Computed values

[r2SCAN meta-GGA] Al₄In₂O₉ (P3̄c1, No. 165), interstitial Sc (remark: may include the filling of a band, for that concentration alone, with the framework broken): binding energy for single-Sc insertion = -1.85 eV